crystal	symmetry	method	E$_{form}$ [eV atom⁻¹]
V$_5$Mn	No. 12	r2SCAN meta-GGA	-0.06